Compound & Space group & System & Functional & Remark & net magnetic moment μ [μ_B/atom] \\
\hline
Mn$_{7}$CuO$_{8}$ & P4/mmm & - & DFT-HSE06 & not the ground state & 2.20 \\
K$_{3}$Bi$_{3}$Ti$_{4}$V$_{2}$O$_{18}$ & Pm & - & DFT-r2SCAN & - & 0.00 \\
Fe$_{4}$GaGe$_{3}$ & R3 & - & TM & - & 0.66 \\
SrMn$_{3}$(CO$_{3}$)$_{4}$ & R32 & - & r2SCAN+U & - & 0.00 \\
Li$_{2}$UN$_{2}$ & P-3m1 & (10-11) slab, thickness t = 10.5 Å & DFT (LDA) & - & 0.35 \\
Ti5NiSb3 & P63/mcm & - & DFT-r2SCAN & the magnetic order is undecided & 0.00 \\
alpha-manganese(II) molybdate & C2/m & - & MS2 & in its own antiferromagnetic order & 0.00 \\
NiRh$_{6}$Ir & P4/mmm & - & DFT-r2SCAN & - & 0.00 \\
Zr$_{2}$FeRu$_{5}$B$_{2}$ & P4/mbm & - & DFT-r2SCAN & - & 0.00 \\
V$_{6}$PtGe & Pm-3 & - & DFT-r2SCAN & - & 0.00 \\
In2V2O7 & Cm & - & r2SCAN+U & - & 0.18 \\
Hf$_{2}$Fe$_{5}$GeB$_{2}$ & P4/mbm & - & DFT-r2SCAN & - & 0.25 \\